Within PET-MAD-S 1.6 (machine-learned potential), KNaAu<sub>4</sub> [P6<sub>3</sub>mc, #186] is found to have a cell volume V of 259.8 Å³ and a number of atoms in the cell of 12.